First-principles data

KSc2InS4 (P2/m) / r2SCAN+rVV10 / volume of the conventional unit cell 179.7 Å³ / number of atoms in the cell 8 / volume per atom 22.46 Å³
AgInCr2O8·2H2O (P-1) / r²SCAN / volume of the conventional unit cell 202.3 Å³ / number of formula units Z 1
Li2 N4 Re1 Y1 (C2) / r²SCAN / volume of the conventional unit cell (32 atoms) 451.8 Å³
Co1 Fe1 Ni1 (Imm2) / LDA / volume of the conventional unit cell 60.95 Å³ / number of atoms in the cell 6
Ge1 Ir6 Si1 (I-42m) / r2SCAN-L / volume of the conventional unit cell 229.0 Å³ / number of formula units Z 2
Cr1 O3 V1 (Ibca) / r2SCAN+U / volume of the conventional unit cell 816.0 Å³ / number of formula units Z 16 / volume per atom 10.20 Å³
SrLa4Ag5 (P4/mmm) / r²SCAN / volume of the conventional unit cell (10 atoms) 281.9 Å³ / volume per atom 28.19 Å³
Sc2ZrO (Cmmm) / r2SCAN+rVV10 / volume of the conventional unit cell 139.7 Å³ / number of atoms in the cell 8